DFT results

Compound, Space group, Theory, Remark, Result
CoFe, "C2/m, #12", PET-OMat-S (machine-learned potential), -, volume of the unit cell 273.5 Å³; number of atoms in the cell 24
CsZr3Te2, P4/nmm, rev-vdW-DF2, -, volume of the unit cell (12 atoms) 446.8 Å³; volume per atom 37.23 Å³
MgCuInTe3, "Cm, #8", GGA-PBEsol, -, volume of the unit cell 368.8 Å³; number of atoms in the cell 12; volume per atom 30.73 Å³
Gd3Tl7, "Cmmm, #65", r²SCAN, -, volume of the unit cell 541.0 Å³; number of formula units Z 2; volume per atom 27.05 Å³
In2GaP3, C2221, MACE-MPA-0 (machine-learned potential), -, volume of the unit cell 592.6 Å³; number of formula units Z 4
MgScAu2Si2, "P-6m2, #187", HSE, -, volume of the unit cell 104.9 Å³; number of atoms in the cell 6
CsAgI2, C2/c, r²SCAN, -, volume of the unit cell 714.1 Å³; number of atoms in the cell 16; volume per atom 44.63 Å³
KZnSbS3, "P21/m, #11", r²SCAN+rVV10, -, volume of the unit cell (Z = 2) 317.3 Å³
cadmium selenide, "R3m, #160", HSE, -, "volume of the unit cell (hexagonal axes, Z = 15) 870.1 Å³; volume per atom 29.00 Å³"
holmium chromite, "Pnma, #62", r²SCAN, -, volume of the unit cell (20 atoms) 215.4 Å³
Fe4IrPd3, "P4/mmm, #123", GGA-PBEsol, -, volume of the unit cell (Z = 1) 104.4 Å³
Mg6Te5Se, C2/m, HSE, -, volume of the unit cell 602.8 Å³; number of formula units Z 2; volume per atom 25.12 Å³
Cs2TlCl3, R-3c, r²SCAN+rVV10, -, volume of the unit cell (hexagonal axes) 1355 Å³; number of formula units Z 6
Ti2S, P63/mmc, HISS, -, volume of the unit cell (Z = 2) 93.25 Å³; volume per atom 15.54 Å³
IrZn2Sb, "Pnma, #62", r²SCAN+rVV10, -, volume of the unit cell 277.4 Å³; number of formula units Z 4
Li3AcSb2, "P-3m1, #164", GGA-PBEsol, -, volume of the unit cell (6 atoms) 142.2 Å³; volume per atom 23.70 Å³
Pb4(BO3)2(SO4), "P21/c, #14", optB86b-vdW, -, volume of the unit cell 997.6 Å³; number of formula units Z 4
LuSBr, "Pmmn, #59", optB86b-vdW, -, volume of the unit cell (Z = 2) 165.7 Å³
Fe3Ir2, "P-3m1, #164", r²SCAN, -, volume of the unit cell (5 atoms) 65.85 Å³; volume per atom 13.17 Å³
tetragonal palladium sulfide, -, r²SCAN, -, volume of the unit cell (Z = 8) 278.1 Å³
Na2InGaSe4, I-4, GGA-PBEsol, -, volume of the unit cell (16 atoms) 448.0 Å³
Ti6O, "P-31m, #162", HISS, -, volume of the unit cell 104.4 Å³; number of atoms in the cell 7
In2SeS, P1, SevenNet-0+D3(BJ) (machine-learned potential), doubtful: it relaxed to a cell whose proportions differ from the given one's by over 8%, volume of the unit cell 98.79 Å³; number of formula units Z 1
GaSnO3, "P-31m, #162", r²SCAN+D3(BJ), -, volume of the unit cell (10 atoms) 146.5 Å³; volume per atom 14.65 Å³
simple cubic barium bismuthate, -, GGA-PBEsol, -, volume of the unit cell 83.12 Å³; number of atoms in the cell 5
Nb6Mo5Fe, "Immm, #71", r²SCAN, -, volume of the unit cell (24 atoms) 393.4 Å³; volume per atom 16.39 Å³
rocksalt uranium monoxide, -, r²SCAN, -, volume of the unit cell (8 atoms) 115.8 Å³
NiTi2S4, C2/m, GGA-PBE, -, volume of the unit cell (Z = 2) 225.5 Å³
KMgTeI, "P3m1, #156", r²SCAN, -, volume of the unit cell 152.8 Å³; number of formula units Z 1; volume per atom 38.20 Å³
Na2AuCuSe2, "C2/m, #12", PET-OMAD-S+D3(BJ) (machine-learned potential), -, volume of the unit cell 271.0 Å³; number of formula units Z 2
PbZn5Se6, P3m1, GGA-PBEsol, -, volume of the unit cell 292.7 Å³; number of atoms in the cell 12
RbAlIn2I6, R3, r²SCAN, -, "volume of the unit cell (hexagonal axes, 30 atoms) 1339 Å³"